r2SCAN on a learned potential's paths predicts that Mo hopping between interstitial positions in A15 Mo3Ge (path: the easiest) has a diffusion energy barrier of 0.56 eV.